Computed values

With PBEsol, we obtain for Cd3Zn2Se2Te3 (R3m, rhombohedral) (+1.5% biaxial strain parallel to (0001), zero out-of-plane strain) a wavenumber of the lowest-lying optical phonon at the Brillouin zone centre (negative if imaginary) of 24.51 cm⁻¹.
Calculations on Mg2AsH (R-3m, rhombohedral) with PET-OMat-S (machine-learned potential) yield a wavenumber of the lowest-lying optical phonon at the Brillouin zone centre (negative if imaginary) of -370.4 cm⁻¹.
Calculations on Sn3SSe5 (R3) with rVV10 yield a wavenumber of the lowest-lying optical phonon at the Brillouin zone centre (negative if imaginary) of 54.85 cm⁻¹.
With CHGNet 0.3.0 (machine-learned potential), we obtain for chromium phosphide (CrP) (I41md, tetragonal) a wavenumber of the lowest-lying optical phonon at the Brillouin zone centre (negative if imaginary) of 85.35 cm⁻¹.
Calculations on ScGaO3 (R32, rhombohedral) with PBEsol yield a wavenumber of the lowest-lying optical phonon at the Brillouin zone centre (negative if imaginary) of 170.6 cm⁻¹, a mean high-frequency relative permittivity of 4.666, an isotropic average of the lattice thermal conductivity tensor at 300 K of 7.412 W/m-K, a lattice thermal conductivity perpendicular to the c axis at 300 K of 7.559 W/m-K, a c-axis lattice thermal conductivity at 300 K of 7.120 W/m-K and an isotopically pure lattice thermal conductivity κ_pure at 300 K, averaged over x, y and z of 7.432 W/m-K.
Calculations on TiVMoRu (F-43m, cubic) with MACE-MPA-0 (machine-learned potential) yield a wavenumber of the lowest-lying optical phonon at the Brillouin zone centre (negative if imaginary) of 173.8 cm⁻¹.
Calculations on Al2AsP (C222, orthorhombic) with r2SCAN yield a wavenumber of the lowest-lying optical phonon at the Brillouin zone centre (negative if imaginary) of 107.5 cm⁻¹, an isotropic average of the lattice thermal conductivity tensor at 300 K of 43.70 W/m-K and an isotopically pure lattice thermal conductivity κ_pure at 300 K, averaged over x, y and z of 43.70 W/m-K.
With EAM (force field), we obtain for CoCu8 (I4/mmm, tetragonal) (cell parameters taken from CoNi8) a wavenumber of the lowest-lying optical phonon at the Brillouin zone centre (negative if imaginary) of 171.4 cm⁻¹.
Calculations on ditantalum nitride (Ta2N) (P63/mmc, hexagonal) with PBEsol yield a wavenumber of the lowest-lying optical phonon at the Brillouin zone centre (negative if imaginary) of 38.26 cm⁻¹.
Calculations on Y6ScAlN8 (P2/m, monoclinic) with PET-OMAD-S (machine-learned potential) yield a wavenumber of the lowest-lying optical phonon at the Brillouin zone centre (negative if imaginary) of -55.42 cm⁻¹.
With HSE06, we obtain for KSnO3 (P4mm, tetragonal) a wavenumber of the lowest-lying optical phonon at the Brillouin zone centre (negative if imaginary) of 98.68 cm⁻¹.
With HSE06, we obtain for NbIr2Ga (I4/mmm, tetragonal) a wavenumber of the lowest-lying optical phonon at the Brillouin zone centre (negative if imaginary) of 120.4 cm⁻¹.
With PBEsol, we obtain for BaZrN2 (I-42d) a wavenumber of the lowest-lying optical phonon at the Brillouin zone centre (negative if imaginary) of 102.4 cm⁻¹, a mean high-frequency relative permittivity of 6.990, a zero-frequency electronic refractive index (directional average) of 2.644 and a birefringence Δn (ne − no) of -0.155.
Calculations on orthorhombic barium disilicide (Pnma, orthorhombic) (+1.6% biaxial strain parallel to (010), zero out-of-plane strain) with r2SCAN yield a wavenumber of the lowest-lying optical phonon at the Brillouin zone centre (negative if imaginary) of 51.87 cm⁻¹.
Calculations on wurtzite cadmium selenide (P63mc, hexagonal) (under biaxial strain of -1% in the (0001) plane) with PBEsol yield a wavenumber of the lowest-lying optical phonon at the Brillouin zone centre (negative if imaginary) of 32.17 cm⁻¹, an isotropic average of the lattice thermal conductivity tensor at 300 K of 7.256 W/m-K, a lattice thermal conductivity perpendicular to the c axis at 300 K of 6.742 W/m-K, a c-axis lattice thermal conductivity at 300 K of 8.285 W/m-K and an isotopically pure lattice thermal conductivity κ_pure at 300 K, averaged over x, y and z of 7.453 W/m-K. Measurements on unstrained CdSe (P63mc) find a thermal conductivity of 9 W/(m K) (300 K, approximate). Measurements on unstrained CdSe (hexagonal, point group 6mm, P63mc) find a thermal conductivity of 6.2 W/(m K) (single crystal, in the basal plane, 293 K) and a thermal conductivity of 6.9 W/(m K) (single crystal, along c, 293 K).
With PET-OMAD-S+D3(BJ) (machine-learned potential), we obtain for ZrSSe (P21/m, monoclinic) (under biaxial strain of +1.5% in the (100) plane) a wavenumber of the lowest-lying optical phonon at the Brillouin zone centre (negative if imaginary) of 81.77 cm⁻¹.